Calculated properties

WBr2F in C2/m, no. 12 by r2SCAN+rVV10 -> magnetic moment 0.00 μB/formula unit
Y2ScAlO6 in Cmc21 by r2SCAN+rVV10 -> net magnetic moment 0.00 μB/formula unit
thortveitite-type scandium digermanate by r2SCAN -> magnetic moment 0.00 μB/formula unit
Sc2NiIr5B2 in P4/mbm, no. 127 by r2SCAN -> net magnetic moment 0.00 μB per formula unit
RaMg2Cl6 in P-31m, no. 162 by r2SCAN+rVV10 -> magnetic moment 0.00 μB per formula unit
YSc2Rh3Ni6 in C2/m, no. 12 by HSE06 (remark: doubtful: it relaxed to a cell whose proportions differ from the given one's by over 8%; another spin order may be lower) -> magnetic moment per formula unit 4.0 μB
CaCoCrVSe6 in C2, no. 5 by r2SCAN (remark: the magnetic order is undecided) -> M_tot per f.u. 4.0 μB
Mg14MnSb in P-6m2, no. 187 by r2SCAN -> M_tot per f.u. 0.00 μB
Hf2ZrAs in Cmcm, no. 63 by r2SCAN -> M_tot per f.u. 0.00 μB
Ta4SiTe4 in P4/mcc, no. 124 by r2SCAN+rVV10 -> magnetic moment 0.00 μB/formula unit
CaCo2N2 in P-3m1, no. 164 by r2SCAN -> net magnetic moment 0.00 μB per formula unit
La2MnZnN in P4/mmm, no. 123 by rMGGAC -> magnetic moment 0.00 μB/formula unit
In2SbAs in Pna21, no. 33 by r2SCAN+rVV10 -> net magnetic moment 0.00 μB per formula unit
Mg2VI6 in C2/m by r2SCAN+rVV10 -> total spin moment 3.00 μB per formula unit
Mn5Ge2Si in Pbam, no. 55 by PBE (remark: another spin order may be lower) -> total magnetic moment per formula unit 9.90 μB
PdAl2S4 in P42/mnm, no. 136 by r2SCAN+rVV10 -> net magnetic moment 0.00 μB per formula unit
zinc orthosilicate-IV by r2SCAN -> magnetic moment per formula unit 0.00 μB
Co9Ag2Cu in Pm by r2SCAN (remark: another spin order may be lower) -> magnetic moment 16.33 μB/formula unit
Pu2Rh2In in P4/mbm, no. 127 by r2SCAN -> total spin moment per formula unit 9.88 μB
Ta3Os in I4/mmm, no. 139 by PBE -> magnetic moment 0.00 μB/formula unit
CuNbO4 in P21/m, no. 11 by r2SCAN -> total spin moment per formula unit 2.00 μB
MgNi2O4 in Cmcm, no. 63 by MS-PBEl -> net magnetic moment 2.00 μB per formula unit
Ni5Pb in R32, no. 155 by HSE06 (remark: another spin order may be lower) -> magnetic moment 3.08 μB/formula unit
Zr6RuO in Pmc21 by r2SCAN -> net moment 0.00 μB/formula unit